## Ba3Nb2O18P4 [P-1]
r2SCAN results
unit cell volume: 410.4 Å³
number of formula units Z: 1

## Si2GeSn [Fmm2]
PBEsol results
unit cell volume: 403.6 Å³
number of formula units Z: 4

## Al3BN2Sb2 [P3m1]
PBEsol results
unit cell volume: 128.2 Å³
number of atoms in the cell: 8
volume per atom: 16.03 Å³

## NiLa3BSe7 [P63]
r2SCAN results
unit cell volume (Z = 2): 583.2 Å³